First-principles data

formula; space group; method; remark; total magnetic moment [μB/formula unit]
tetragonal Na2SrCoO4; I-4, no. 82; DFT (r2SCAN); other calculations of this phase find no net moment; 3.00
orthorhombic Na2CdF4; Cmmm, no. 65; DFT (r2SCAN); -; 0.00
monoclinic K2AgUCl8; P2/m, no. 10; r2SCAN+U; -; 1.00
orthorhombic KAlH4; Pnma, no. 62; r2SCAN+rVV10; -; 0.00
triclinic AgAuCF6; P-1, no. 2; r2SCAN+rVV10; -; 0.00
monoclinic Fe2Mn3Ni; C2/m, no. 12; SOGGA11; "not the ground state; doubtful"; 1.44
Na4Cu3GaO8; C2/m; r2SCAN+U; -; 0.00
LaAsS; Pnma; DFT (r2SCAN); -; 0.00
cubic KSr2Tl; Fm-3m, no. 225; DFT (r2SCAN); -; 0.00
BiBO2F2; P21; hybrid DFT (HSE06); -; 0.00
monoclinic PbFe4O7; C2/c, no. 15; DFT (r2SCAN); -; 0.00
orthorhombic CaSn2O3; Pnma, no. 62; r2SCAN+rVV10; -; 0.00